CdI2-type PdTe₂ by SevenNet-l3i5 (machine-learned potential) -> softest optical mode frequency at q = 0 (negative if unstable) 71.78 cm-1
SnSi₆C (#156), under 15 GPa pressure by PET-MAD-S 1.6 (machine-learned potential) -> softest optical mode frequency at q = 0 (negative if unstable) 44.77 cm-1